Simulation summary

At the r2SCAN meta-GGA level, Y₆B (#63) shows a ρ of 4.50 g/cm3, a decomposition energy (negative if stable) of 85 meV per atom, a cohesive energy per atom of 4.47 eV per atom and a density of states at the Fermi level of 0.88 per eV per atom.